BaHF (space group F-43m, cubic) by PBEsol → unit cell volume (Z = 4) 239.0 Å³
cubic Mn3Ga (space group Fm-3m, cubic) by PBEsol (remark: not the ground state) → unit-cell volume (Z = 4) 182.3 Å³
half-Heusler ErPdBi by MS-B86bl → volume of the unit cell 297.0 Å³, number of atoms in the cell 12, volume per atom 24.75 Å³
Hf2ZrFeIr2Al3 (space group Cm, monoclinic) by r²SCAN → cell volume V 601.2 Å³, number of formula units Z 4